Calculated properties

SnKFrS3 (C2/m, monoclinic) by r2SCAN+rVV10 => principal EFG component V_zz at the Sn site -14.6 ×10²¹ V/m², (V_xx − V_yy)/V_zz at the Sn site 0.95